According to r2SCAN+rVV10, GeBi2Te4 on PtSTe has a binding energy of 14.9 meV/Å², a spacing of 3.70 Å and an interface dipole of 0.0861 eV.
According to r2SCAN with spin–orbit coupling, VIr3Ga2 [P4/mmm] has an orbital moments (spins along [1 −1 0], V) of 0.018 μB and an orbital moments (spins along c, V) of 0.024 μB.
At the HSE06 level, Sr6As2PCl3 [C2/m] shows a calculated band gap of 2.05 eV.
According to r²SCAN, NiAs-type NiTe [P6_3/mmc] has a states at the Fermi level per eV per atom of its element (Ni 3d) of 0.68, a states at the Fermi level per eV per atom of its element (Te 5s) of 0.050 and a states at the Fermi level per eV per atom of its element (Te 5p) of 0.44.
At the MACE-MPA-0 (machine-learned potential) level, Pt2GeSi2 [P6_3/mmc] shows a volume of 16.7 Å³ per atom.
According to r2SCAN+U, Ba3Y2NpO9 [Immm] has a net moment of 0.00 μB per atom.
According to r²SCAN, Ni2Au8Zn [C2/m] has a states at the Fermi level of 0.45 per eV per atom.
According to r²SCAN, BaSF [C2/m] has an elastic constant (C46) of -5.3 GPa.
According to r²SCAN, the (201) facet of U2Pt2In [P4/mbm] (outermost layer Pt, subsurface U) has a moment within spheres of topmost atoms (U) of 2.45 μB.
At the HSE06 level, In2NP [Pmm2] shows a calculated band gap of 0.00 eV.
According to PBEsol with spin–orbit coupling, La2Au3GaAl4 [P-4m2] has an electron phonon coupling lambda of 0.38, a three lowest branches share of lambda of 27 %, a superconducting temperature of 0.13 K, a superconducting temperature anisotropic of 0.13 K, a superconducting temperature by McMillan's formula of 0.16 K and a superconducting temperature by Allen and Dynes formula of 0.16 K.
According to r²SCAN, La8InGa2 [C2/m] has a states at the Fermi level of 0.84 per eV per atom.
At the r2SCAN, from the optical spectrum level, Cr2AlC MAX phase shows a plasma energy of the free electrons of 2.78 eV.
According to r²SCAN, AcCuOTe [P4/nmm] (biaxial ε_∥ = -1%, (001) plane) (remark: without LO-TO splitting) has a top optical phonon of 410 cm⁻¹.
At the HSE06 level, Zn12SiGe5O24 [P1] shows a calculated band gap of 4.17 eV.
According to r²SCAN, ZnGa9Al2 [P4/mmm] has a colour CIELAB (L*) of 97, a colour CIELAB (a*) of 0.00, a colour CIELAB (b*) of 0.00 and a colour CIELAB (C*) of 1.
At the MS0 level, a neutral P vacancy (next to 1 As and 3 Ga) in Ga3P2As [C2/m] (36-atom cell, from the pure elements) (remark: doubtful: it includes the strain energy of another functional's geometry) shows a defect formation energy of 2.75 eV.
According to PBEsol, Ta3Mo3Al2C4 [P3m1] has an energy of formation of -0.28 eV per atom.
According to r2SCAN+rVV10, K3CeU2Se6 [C2/m] has an effective density of valence states at 300 K of 4.2e+20 per cm³, a distance to the next valence band of its spin of 0.00 eV and a distance to the valence top of the other spin of 2.19 eV.
At the r²SCAN level, Nb5Fe [P4/mmm] shows a volume of 17.0 Å³ per atom.
At the r²SCAN level, Zr8VSn2 [Immm] shows a sizes of spin moments (with spin-orbit coupling, V) of 1.51 μB and a net spin moment (with spin-orbit coupling) of 0.74 μB per formula unit.
According to r²SCAN, NbPd5 [R32] has a mean Bader basin volume (Nb) of 12.9 Å³ and a mean Bader basin volume (Pd) of 15.6 Å³.
According to r2SCAN+rVV10, C17H19NO3 [P2_1] has a mean Bader charge (C) of 0.17 e, a mean Bader charge (H) of 0.11 e, a mean Bader charge (O) of -1.20 e and a mean Bader charge (N) of -1.32 e.
At the r²SCAN level, an Au-for-Ag substitution (Au_{Ag}) (4-fold site) in LaAg2Al2 [Cmme] (1 of 12 replaced) shows a lattice constant a of 6.293 Å, a lattice constant b of 6.333 Å, a lattice constant c of 10.70 Å, a mean distance from the doped site to its 4 nearest neighbours of 2.583 Å and a change in volume per atom of -0.188 %.